Simulation summary

[PBEsol + spin-orbit coupling] trigonal HfZr2C3 [P-3m1, No. 164]: electron phonon coupling lambda = 0.16, three lowest branches share of lambda = 16 %, superconducting temperature = 0.00 K, superconducting temperature anisotropic = 0.00 K, Sommerfeld coefficient with phonon enhancement = 2.0 mJ/(K² mol of formula units), states of both spins at Fermi level = 0.12 per eV per atom
[PBEsol] C15 GdFe2 [Fd-3m]: electron phonon coupling lambda (carriers by spin, minority) = 0.32, transport electron phonon coupling (carriers by spin, minority) = 0.32